{"compound": "orthorhombic CuPtO2", "space_group": "Pmmm", "system": "(101)-oriented surface", "method": "r²SCAN", "surface energy γ [J m⁻²]": 0.77}
{"compound": "Si42.86N57.14 glass", "system": "interstitial Ag, site average", "method": "HSE06", "remark": "this method failed its lab check in oxides; a learned potential made the glass; often metastable; the carrier often lies away from the defect", "ε(+2/+1) − E_v [eV]": -0.04, "E_c − ε(+2/+1) [eV]": 4.25}
{"compound": "cubic LiEuIrH6", "space_group": "F-43m", "method": "HSE06", "computed direct band gap [eV]": 1.63}
{"compound": "orthorhombic La3GaSi3", "space_group": "Imm2", "method": "r²SCAN", "DOS(E_F) [per eV per atom]": 0.46}